DFT results

ScZr2MoAg2 in P4/mmm, no. 123 was studied in r2SCAN, where its net magnetization equals 0.00 μB/atom.
Within HSE06, Li5CdO3 in P2/c, no. 13 is found to have a net magnetization of 0.00 μB/atom.
strontium metatantalate (SrTa2O6) in P-31m, no. 162 was studied in r2SCAN, where its net magnetization equals 0.00 μB/atom.
Na2CdHfF8 in I-4, no. 82 was studied in r2SCAN, where its net magnetization equals 0.00 μB/atom.
KBaNb2Se6 in Cm, no. 8 was studied in r²SCAN+rVV10, where its net magnetization equals 0.00 μB/atom.
naquite (iron monosilicide) was studied in r2SCAN (remark: the magnetic order is undecided), where its net magnetization equals 0.52 μB/atom. Measurements on FeSi (phase not stated) find a saturation moment per atom of 0.1 μB (5 K, disordered alloy, per Fe atom, magnetisation measurements).
Within r²SCAN+U, cobalt(III) phosphate (CoPO4) in I-4, no. 82 is found to have a net magnetization of 0.00 μB/atom.
Within r2SCAN, MnFeCo3 in P2/m, no. 10 is found to have a net magnetization of 2.35 μB/atom.